DFT results

Formula; Symmetry; Method; Unit-cell volume [Å³]; Number of atoms in the cell
chromium nitride (Cr2N); P-31m; revTPSS; 87.39; 9